orthorhombic TaSe5 (021) surface (space group Cmcm), Se termination above Se and Se by r2SCAN+rVV10 -> surface energy 0.15 J/m²
orthorhombic CaGa2S4 (space group Fddd), Ga-on-Ca antisite defect (Ga_Ca), site 8a at 0.12 0.12 0.12 by r2SCAN with HSE06 band edges -> emission width at 300 K (electron capture at charge 0) 0.50 eV
Cs2LiPuBr6 (space group P-3m1) by r2SCAN+U -> net magnetic moment 0.50 μB per atom
MgMoN2(0001)/BiO2(100) junction by r2SCAN+rVV10 with HSE06 band edges -> valence offset (film less substrate) 1.47 eV, conduction offset (film less substrate) 0.44 eV
tetragonal Al2MoO6 (space group P42/mnm), Si dopant on an Al site (Si_Al) by r2SCAN with HSE06 band edges (remark: further charges may be stable) -> emission width at 300 K (hole capture at charge 0) 0.61 eV
NbV2Pb6 (space group C222) by revTPSS -> net magnetic moment 0.45 μB per atom
triclinic SeS2 (space group P1), electrons in the conduction band by r2SCAN+SOC -> Seebeck coefficient at 300 K (doping 1e+18 per cm³) -492 μV/K, Seebeck coefficient at 300 K (doping 1e+19 per cm³) -297 μV/K, Seebeck coefficient at 300 K (doping 1e+20 per cm³) -131 μV/K, Seebeck coefficient at 300 K (doping 1e+21 per cm³) -61 μV/K
monoclinic VPtS4 (space group P2/m) by r2SCAN -> density of states within about 0.2 eV of the Fermi level 0.416 states/eV per atom, spin polarisation near the Fermi level 67.66 %, largest spin moment on one atom 1.305 μB
elpasolite Cs2NaInCl6 by r2SCAN+rVV10 -> highest phonon frequency 304 cm-1, highest longitudinal phonon frequency at gamma 301 cm-1, mean phonon frequency 129 cm-1, Debye temperature of the mean phonon frequency 247 K, widest phonon gap 12 cm-1, zero point energy 23.9 meV/atom
triclinic SrLaMnSnO6 (space group P1) by r2SCAN+U -> sizes of spin moments (with spin-orbit coupling, Mn) 3.34 μB, net spin moment (with spin-orbit coupling) 4.00 μB per formula unit
HfZrO4 (space group Pc), La on Zr's site, an ordered alloy by r2SCAN -> transition level above valence band (0/-1) 0.14 eV
tetragonal BaPd4Sb4 (110) surface (space group I4/m) by r2SCAN (remark: perhaps lowered by a distortion) -> surface energy 0.53 J/m²